Fe₂Al₅ (P6₃/mmc, No. 194) was studied in DFT (r2SCAN), where its elastic stiffness C11 equals 230 GPa, its elastic stiffness C12 equals 64.3 GPa, its elastic stiffness C13 equals 63.0 GPa, its elastic stiffness C33 equals 229 GPa and its elastic stiffness C44 equals 99.2 GPa.
Within DFT (r2SCAN), elpasolite Cs₂NaErF₆ is found to have an elastic stiffness C11 of 65.6 GPa, an elastic stiffness C12 of 25.5 GPa and an elastic stiffness C44 of 22.2 GPa.
Within r2SCAN+U, Mn₃(P₂O₇)₂ (P1̄, No. 2) is found to have an elastic stiffness C44 of 44.2 GPa, an elastic stiffness C55 of 43.6 GPa, an elastic stiffness C66 of 39.8 GPa, an elastic stiffness C14 of 14.3 GPa, an elastic stiffness C15 of -18.5 GPa and an elastic stiffness C16 of 50.6 GPa.
BaIr₂Zn (R3m, No. 160) was studied in DFT (r2SCAN), where its elastic stiffness C11 equals 244 GPa, its elastic stiffness C12 equals 111 GPa, its elastic stiffness C13 equals 21.3 GPa, its elastic stiffness C33 equals 119 GPa, its elastic stiffness C44 equals 10.4 GPa and its elastic stiffness C14 equals 5.5 GPa.
Within DFT (r2SCAN), YbRh₂Si₂ (I4/mmm, No. 139) is found to have an elastic stiffness C11 of 257 GPa, an elastic stiffness C12 of 117 GPa, an elastic stiffness C13 of 84.6 GPa, an elastic stiffness C33 of 243 GPa, an elastic stiffness C44 of 86.1 GPa and an elastic stiffness C66 of 128 GPa.
ZnInAlTe4 (I-4) was studied in r2SCAN+rVV10, where its elastic stiffness C16 equals 0.4 GPa.
CsH₂AsO₄ (Fdd2, No. 43) was studied in DFT (r2SCAN), where its elastic stiffness C44 equals 6.7 GPa, its elastic stiffness C55 equals 7.0 GPa and its elastic stiffness C66 equals 29.9 GPa.
Within DFT (r2SCAN), BaMg₄Zn (Pmma, No. 51) is found to have an elastic stiffness C11 of 42.9 GPa, an elastic stiffness C12 of 26.7 GPa, an elastic stiffness C13 of 19.9 GPa, an elastic stiffness C22 of 48.6 GPa, an elastic stiffness C23 of 21.9 GPa and an elastic stiffness C33 of 36.3 GPa.
WPt₆Ag (P4/mmm, No. 123) was studied in DFT (r2SCAN), where its elastic stiffness C11 equals 342 GPa, its elastic stiffness C12 equals 199 GPa, its elastic stiffness C13 equals 212 GPa, its elastic stiffness C33 equals 328 GPa, its elastic stiffness C44 equals 111 GPa and its elastic stiffness C66 equals 97.9 GPa.
Y₂GeTe₄ (C2/m, No. 12) was studied in r2SCAN+rVV10, where its elastic stiffness C46 equals 5.4 GPa.
Within r2SCAN+rVV10, Zn₂P₂S₆ (P1̄, No. 2) is found to have an elastic stiffness C11 of 110 GPa, an elastic stiffness C12 of 25.1 GPa, an elastic stiffness C13 of 6.1 GPa, an elastic stiffness C22 of 78.2 GPa, an elastic stiffness C23 of 2.9 GPa and an elastic stiffness C33 of 32.1 GPa.
Bi(N₃)₃ (P1̄, No. 2) was studied in r2SCAN+rVV10, where its elastic stiffness C24 equals -3.6 GPa, its elastic stiffness C25 equals 0.0 GPa, its elastic stiffness C26 equals 8.4 GPa, its elastic stiffness C34 equals 10.4 GPa, its elastic stiffness C35 equals -12.4 GPa and its elastic stiffness C36 equals 2.8 GPa.
La₅Au₂O₂ (Fmmm, No. 69) was studied in r2SCAN+rVV10, where its elastic stiffness C11 equals 105 GPa, its elastic stiffness C12 equals 47.7 GPa, its elastic stiffness C13 equals 62.8 GPa, its elastic stiffness C22 equals 99.5 GPa, its elastic stiffness C23 equals 62.2 GPa and its elastic stiffness C33 equals 107 GPa.
Fe₃Al₂B₂ (P2/m, No. 10) was studied in DFT (r2SCAN), where its elastic stiffness C44 equals 136 GPa, its elastic stiffness C55 equals 136 GPa, its elastic stiffness C66 equals 141 GPa, its elastic stiffness C15 equals 16.8 GPa, its elastic stiffness C25 equals -4.4 GPa and its elastic stiffness C35 equals 5.2 GPa.
Sc₆GeC₂S₃ (C2/m, No. 12) was studied in DFT (r2SCAN), where its elastic stiffness C46 equals -4.9 GPa.
Within DFT (r2SCAN), hcp Rh (P63/mmc) is found to have an elastic stiffness C11 of 466 GPa, an elastic stiffness C12 of 177 GPa, an elastic stiffness C13 of 193 GPa, an elastic stiffness C33 of 474 GPa and an elastic stiffness C44 of 76.6 GPa.
SrNi(PO4)2 (C2/m) was studied in r2SCAN+U, where its elastic stiffness C11 equals 142 GPa, its elastic stiffness C12 equals 52.6 GPa, its elastic stiffness C13 equals 30.4 GPa, its elastic stiffness C22 equals 260 GPa, its elastic stiffness C23 equals 67.2 GPa and its elastic stiffness C33 equals 139 GPa.
Within DFT (r2SCAN), Mg5Cu3 (P4/mmm) is found to have an elastic stiffness C11 of 98.9 GPa, an elastic stiffness C12 of 43.2 GPa, an elastic stiffness C13 of 49.0 GPa, an elastic stiffness C33 of 71.0 GPa, an elastic stiffness C44 of 64.1 GPa and an elastic stiffness C66 of 58.1 GPa.
SrCa2RhO6 (P21/c) was studied in DFT (r2SCAN), where its elastic stiffness C46 equals -2.3 GPa.
C10H10F2S2 (P-1) was studied in r2SCAN+rVV10, where its elastic stiffness C45 equals 1.1 GPa, its elastic stiffness C46 equals -1.2 GPa and its elastic stiffness C56 equals -0.6 GPa.
Cr2Ti5O13 (P-1) was studied in r2SCAN+U, where its elastic stiffness C44 equals 101 GPa, its elastic stiffness C55 equals 135 GPa, its elastic stiffness C66 equals 122 GPa, its elastic stiffness C14 equals 16.2 GPa, its elastic stiffness C15 equals -25.7 GPa and its elastic stiffness C16 equals 41.1 GPa.
Within r2SCAN+rVV10, C₁₀H₁₆CdN₂O₄S₄ (P1̄, No. 2) is found to have an elastic stiffness C44 of 5.8 GPa, an elastic stiffness C55 of 8.1 GPa, an elastic stiffness C66 of 5.7 GPa, an elastic stiffness C14 of 2.2 GPa, an elastic stiffness C15 of 0.4 GPa and an elastic stiffness C16 of 2.1 GPa.
TiRh₄Zn₃ (P4/mmm, No. 123) was studied in DFT (r2SCAN), where its elastic stiffness C11 equals 330 GPa, its elastic stiffness C12 equals 122 GPa, its elastic stiffness C13 equals 161 GPa, its elastic stiffness C33 equals 285 GPa, its elastic stiffness C44 equals 105 GPa and its elastic stiffness C66 equals 66.5 GPa.
Within DFT (r2SCAN), Ba₂PtAu₃ (Pmm2, No. 25) is found to have an elastic stiffness C44 of 14.3 GPa, an elastic stiffness C55 of 20.4 GPa and an elastic stiffness C66 of 21.7 GPa.
Within DFT (r2SCAN), Zr₅CdPb₃ (P6₃/mcm, No. 193) is found to have an elastic stiffness C11 of 189 GPa, an elastic stiffness C12 of 80.9 GPa, an elastic stiffness C13 of 50.2 GPa, an elastic stiffness C33 of 205 GPa and an elastic stiffness C44 of 51.0 GPa.
SrZnOTe (P63mc) was studied in DFT (r2SCAN), where its elastic stiffness C11 equals 102 GPa, its elastic stiffness C12 equals 44.6 GPa, its elastic stiffness C13 equals 26.8 GPa, its elastic stiffness C33 equals 75.8 GPa and its elastic stiffness C44 equals 24.0 GPa.
TlPt₂Se₃ (P3̄m1, No. 164) was studied in DFT (r2SCAN), where its elastic stiffness C11 equals 104 GPa, its elastic stiffness C12 equals 34.4 GPa, its elastic stiffness C13 equals 17.8 GPa, its elastic stiffness C33 equals 23.1 GPa, its elastic stiffness C44 equals 12.3 GPa and its elastic stiffness C14 equals 6.1 GPa.
Sc₃Pd₄ (R3̄, No. 148) was studied in DFT (r2SCAN), where its elastic stiffness C15 equals 0.6 GPa.
double perovskite Sr₂GdRuO₆ was studied in DFT (r2SCAN), where its elastic stiffness C44 equals 65.5 GPa, its elastic stiffness C55 equals 56.3 GPa, its elastic stiffness C66 equals 89.5 GPa, its elastic stiffness C15 equals -3.6 GPa, its elastic stiffness C25 equals 4.3 GPa and its elastic stiffness C35 equals -3.7 GPa.
V₂RuGa (Immm, No. 71) was studied in DFT (r2SCAN), where its elastic stiffness C44 equals 74.9 GPa, its elastic stiffness C55 equals 132 GPa and its elastic stiffness C66 equals 107 GPa.
Within r2SCAN+rVV10, GeSb (C2/m, No. 12) is found to have an elastic stiffness C46 of 9.9 GPa.
Within DFT (r2SCAN), Ca₃Au₈Ga₃ (C2/m, No. 12) is found to have an elastic stiffness C11 of 111 GPa, an elastic stiffness C12 of 70.8 GPa, an elastic stiffness C13 of 62.8 GPa, an elastic stiffness C22 of 143 GPa, an elastic stiffness C23 of 72.3 GPa and an elastic stiffness C33 of 131 GPa.